DFT results

Q: What does r2SCAN give for BePo [No. 186]?
A: The unit cell volume (4 atoms) is 101.2 Å³ and the volume per atom is 25.29 Å³.

Task: estimate the r2SCAN result for BaSrMgMoO₆ [No. 216].
Answer: volume of the unit cell (40 atoms) 512.5 Å³